AlOCl (P4₂/nmc, No. 137) by hybrid DFT (HSE06) → calculated least direct gap 6.80 eV
Sn₂ZnNa₂S₆ (C2, No. 5) by r2SCAN+rVV10 → formation energy -0.73 eV per atom